Compound, Symmetry, Theory, Result
Ti6NbIn, Pm-3, r2SCAN meta-GGA, quadrupole coupling size (Nb) 6.68 MHz; highest NQR line (Nb) 1.11 MHz; field gradient Vzz (In) -0.62 ×10²¹ V/m²; field gradient's asymmetry (In) 0.00; quadrupole coupling size (In) 11.5 MHz; highest NQR line (In) 1.92 MHz
tetragonal AlGa3Mg4Sr2, No. 115, r2SCAN meta-GGA, quadrupole coupling size (Al) 8.39 MHz; highest NQR line (Al) 2.52 MHz